1. PuAg₃Br₇ [Cm, #8]: hybrid DFT (HSE06) computed least direct gap 1.13 eV
2. NbNaKOF₅ [Pna2₁, #33]: hybrid DFT (HSE06) computed least direct gap 6.53 eV, computed band gap with spin-orbit coupling 6.51 eV
3. FeLa₂LiO₆ [R3̄, #148]: r2SCAN+U computed least direct gap 1.88 eV
4. Cr₅KSe₈ [C2/m, #12]: hybrid DFT (HSE06) computed least direct gap 1.23 eV
5. PrBa₂SbO₆ [R3̄, #148]: hybrid DFT (HSE06) (remark: 4f levels left out) computed least direct gap 5.81 eV
6. Ca11Fe2N10 [Cm]: hybrid DFT (HSE06) computed least direct gap 1.60 eV
7. MnLi₂O₂F [P1̄, #2]: hybrid DFT (HSE06) computed least direct gap 3.46 eV
8. Sc₂GeI₂ [R3̄m, #166]: hybrid DFT (HSE06) computed least direct gap 1.19 eV
9. NiHgO₂ [R3̄m, #166]: r2SCAN+U computed least direct gap 1.43 eV
10. Mn₄Be₃Si₃O₁₂Te [P4̄3n, #218]: hybrid DFT (HSE06) computed least direct gap 4.43 eV, computed band gap with spin-orbit coupling 4.32 eV
11. CeLi₂KBr₆ [R3, #146]: hybrid DFT (HSE06) computed least direct gap 4.84 eV
12. Hf₄BaN₆ [Cmcm, #63]: hybrid DFT (HSE06) computed least direct gap 1.29 eV, density 10.45 g/cm³, energy above competing phases 22 meV/atom
13. TaGd₃O₇ [Pnma, #62]: hybrid DFT (HSE06) computed least direct gap 5.08 eV, computed band gap with spin-orbit coupling 5.03 eV
14. LiBaLaSe3 [Cmcm]: r2SCAN+rVV10 computed least direct gap 2.25 eV
15. RuAgNaCl₆ [P3̄1c, #163]: DFT (r2SCAN) computed least direct gap 0.21 eV
16. C₁₅H₁₂Cl₂O₂ [P1̄, #2]: hybrid DFT (HSE06) computed least direct gap 4.73 eV, computed band gap with spin-orbit coupling 4.69 eV